Sc5IrGa2 (No. 139), at the lattice parameters of Ti5IrGa2
functional: r2SCAN+SOC
density of states N(E) averaged over approximately EF ± 0.2 eV: 0.759 states/eV per atom

TiRuIr2Si5 (No. 156)
functional: MS2
density of states N(E) averaged over approximately EF ± 0.2 eV: 0.467 states/eV per atom

Mo2RhCu (No. 47), at the lattice parameters of Mo2RhPt
functional: r2SCAN meta-GGA
density of states N(E) averaged over approximately EF ± 0.2 eV: 0.682 states/eV per atom
⟨vF⟩: 4.404 10⁵ m/s

Pb2Cd3SeTe4 (I4mm), at 1.5 GPa
functional: DFT (PBEsol)
density of states N(E) averaged over approximately EF ± 0.2 eV: 0.217 states/eV per atom

Ti3Pt (No. 223), under +3% shear between [001] and [110]
functional: DFT-LDA
density of states N(E) averaged over approximately EF ± 0.2 eV: 1.264 states/eV per atom

CdSc2Ni (No. 123)
functional: BEEF-vdW
density of states N(E) averaged over approximately EF ± 0.2 eV: 0.769 states/eV per atom
⟨vF⟩: 4.051 10⁵ m/s

B8 aluminum monophosphide, at 2 GPa
functional: DFT-LDA
density of states N(E) averaged over approximately EF ± 0.2 eV: 0.167 states/eV per atom
⟨vF⟩: 6.165 10⁵ m/s

La2PtPdP2 (No. 187), (0001)-plane biaxial strain: +2%
functional: WC
density of states N(E) averaged over approximately EF ± 0.2 eV: 0.287 states/eV per atom

InFeRh4Al2 (No. 123)
functional: optB88-vdW
remark: not the ground state
density of states N(E) averaged over approximately EF ± 0.2 eV: 0.582 states/eV per atom
DOS spin polarization near EF: -63.82 %
max. atomic spin moment ms: 3.093 μ_B

GaCoF6 (No. 148)
functional: v2-sregTM
remark: doubtful: the run may have ended in a false, metastable or unconverged electronic or spin state
density of states N(E) averaged over approximately EF ± 0.2 eV: 0.638 states/eV per atom

TaAu2Cu(110) surface (No. 123), d_slab = 6.2 Å
functional: r2SCAN meta-GGA
density of states N(E) averaged over approximately EF ± 0.2 eV: 0.539 states/eV per atom

ScMnIr4 (No. 216)
functional: r2SCAN meta-GGA
remark: not the ground state
density of states N(E) averaged over approximately EF ± 0.2 eV: 0.838 states/eV per atom
DOS spin polarization near EF: -16.30 %
max. atomic spin moment ms: 4.274 μ_B